| crystal | space group | case | theory | remark | result |
|---|---|---|---|---|---|
| ordered GeTe₀.₈₇₅Se₀.₁₂₅ | R3m | holes | HSE06 with spin–orbit coupling | - | (S²σ/τ)_max at T = 300 K 19 ×10¹⁰ W/(m K² s); (S²σ/τ)_max at T = 600 K 49 ×10¹⁰ W/(m K² s); (S²σ/τ)_max at T = 900 K 76 ×10¹⁰ W/(m K² s) |
| scandium indium oxide (ScInO₃) | Pnma | free carriers (electrons) | HSE06 with spin–orbit coupling | - | (S²σ/τ)_max at T = 300 K 2.7 ×10¹⁰ W/(m K² s); (S²σ/τ)_max at T = 600 K 7.4 ×10¹⁰ W/(m K² s); (S²σ/τ)_max at T = 900 K 13 ×10¹⁰ W/(m K² s) |
| ordered In₁.₅Ga₀.₅O₃ | R-3 | free carriers (electrons) | HSE06 with spin–orbit coupling | - | (S²σ/τ)_max at T = 300 K 2.0 ×10¹⁰ W/(m K² s); (S²σ/τ)_max at T = 600 K 5.5 ×10¹⁰ W/(m K² s); (S²σ/τ)_max at T = 900 K 9.9 ×10¹⁰ W/(m K² s) |
| tin(IV) sulfide (SnS₂) | R-3m | holes | r²SCAN with spin–orbit coupling | - | (S²σ/τ)_max at T = 300 K 34 ×10¹⁰ W/(m K² s); (S²σ/τ)_max at T = 600 K 67 ×10¹⁰ W/(m K² s); (S²σ/τ)_max at T = 900 K 93 ×10¹⁰ W/(m K² s) |
| barium tin oxide (Ba₃SnO₄) | Pmn2₁ | free carriers (electrons) | HSE06 with spin–orbit coupling | - | (PF/τ)_max (300 K, abs(S) ≥ 100 μV/K) 11 ×10¹⁰ W/(m K² s) |
| indium tantalum oxide (InTa₃O₉) | P2₁/m | free carriers (electrons) | r²SCAN with spin–orbit coupling | - | (PF/τ)_max (300 K, abs(S) ≥ 100 μV/K) 4.7 ×10¹⁰ W/(m K² s) |
| double perovskite Ba2ScTaO6 | Fm-3m | holes | HSE06 with spin–orbit coupling | - | (S²σ/τ)_max at T = 300 K 36 ×10¹⁰ W/(m K² s); (S²σ/τ)_max at T = 600 K 66 ×10¹⁰ W/(m K² s); (S²σ/τ)_max at T = 900 K 82 ×10¹⁰ W/(m K² s) |
| Sr₂ZnSbP | P2₁/m | free carriers (electrons) | r²SCAN with spin–orbit coupling | The undoped crystal's own electrons and holes change the coefficient by 10 μV/K or more up to 10¹⁸ per cm³ at 600 K and up to 10¹⁹ at 900 K, and the second set's often at heavier doping and lower temperature too. Those values, of which some even have their sign reversed, hang on the gap, and on giving electrons and holes the same relaxation time. r2SCAN usually makes a gap too narrow. HSE06 gives these bands a gap of 0.97 eV | (S²σ/τ)_max at T = 300 K 13 ×10¹⁰ W/(m K² s); (S²σ/τ)_max at T = 600 K 28 ×10¹⁰ W/(m K² s); (S²σ/τ)_max at T = 900 K 40 ×10¹⁰ W/(m K² s) |
| TeSe₂ | R-3m | holes | r²SCAN with spin–orbit coupling | The undoped crystal's own electrons and holes change the coefficient by 10 μV/K or more up to 10¹⁹ per cm³ at 300 K, up to 10²⁰ at 600 K and up to 10²⁰ at 900 K, and the second set's often at heavier doping and lower temperature too. Those values, of which some even have their sign reversed, hang on the gap, and on giving electrons and holes the same relaxation time. r2SCAN usually makes a gap too narrow. HSE06 gives these bands a gap of 0.32 eV | (S²σ/τ)_max at T = 300 K 17 ×10¹⁰ W/(m K² s); (S²σ/τ)_max at T = 600 K 35 ×10¹⁰ W/(m K² s); (S²σ/τ)_max at T = 900 K 58 ×10¹⁰ W/(m K² s) |
| calcium aluminum nitride (Ca₃AlN₃) | P2₁/c | free carriers (electrons) | HSE06 with spin–orbit coupling | - | (S²σ/τ)_max at T = 300 K 7.7 ×10¹⁰ W/(m K² s); (S²σ/τ)_max at T = 900 K 20 ×10¹⁰ W/(m K² s) |
| GaAl4Sb5 | Imm2 | holes | r²SCAN with spin–orbit coupling | The undoped crystal's own electrons and holes change the coefficient by 10 μV/K or more up to 10¹⁸ per cm³ at 900 K, and the second set's often at heavier doping and lower temperature too. Those values hang on the gap, and on giving electrons and holes the same relaxation time. r2SCAN usually makes a gap too narrow. HSE06 gives these bands a gap of 1.38 eV | (S²σ/τ)_max at T = 300 K 5.2 ×10¹⁰ W/(m K² s); (S²σ/τ)_max at T = 600 K 16 ×10¹⁰ W/(m K² s); (S²σ/τ)_max at T = 900 K 32 ×10¹⁰ W/(m K² s) |
| Zr₂TiNi₂Pd₂As₄ | Pm | holes | HSE06 with spin–orbit coupling | - | (S²σ/τ)_max at T = 300 K 3.0 ×10¹⁰ W/(m K² s); (S²σ/τ)_max at T = 600 K 5.5 ×10¹⁰ W/(m K² s); (S²σ/τ)_max at T = 900 K 5.0 ×10¹⁰ W/(m K² s) |